Computed values

Formula & Space group & Method & Result \\
\hline
monoclinic Pb2BiNbO6 & #12 & MACE-MPA-0 (machine-learned potential) & atomic volume 15.6 Å³/atom \\
trigonal Ba3CoV2O9 & #164 & DFT (r2SCAN) & largest local magnetic moment (spin contribution) 2.677 Bohr magnetons; mean density of states in a window of roughly ±0.4 eV centred on EF 0.177 states/eV per atom; spin polarization around the Fermi energy -99.66 % \\